r2SCAN+rVV10 predicts that C24H40O2 [P-1, #2] has an atomic volume of 8 Å³ per atom.